Calculated properties

hybrid DFT (HSE06) run on C8H8BiCl3N4 (space group P-1, No. 2) finished: computed monolayer bandgap Eg = 3.57 eV
r²SCAN+rVV10 run on C16H22Fe3N2O20P4 (space group P-1, No. 2) finished: computed monolayer bandgap Eg = 0.09 eV, computed minimum spin-conserving direct band gap of the monolayer = 0.20 eV
hybrid DFT (HSE06) run on TiS2 (space group P63mc) finished: computed monolayer bandgap Eg = 0.79 eV
hybrid DFT (HSE06) run on BiS2 (space group C2/m) finished: computed monolayer bandgap Eg = 2.20 eV
hybrid DFT (HSE06) run on Mn(AsF6)2 (manganese(II) hexafluoroarsenate) (space group P-1, No. 2) finished: computed monolayer bandgap Eg = 5.59 eV
hybrid DFT (HSE06) run on Pb2SnAt6 (space group C2/m) finished: computed monolayer bandgap Eg = 2.28 eV
hybrid DFT (HSE06) run on SrSe2F10 (space group C2/c, No. 15) finished: computed monolayer bandgap Eg = 6.65 eV
hybrid DFT (HSE06) run on MgMoO4 (space group C2/c) finished: computed monolayer bandgap Eg = 4.77 eV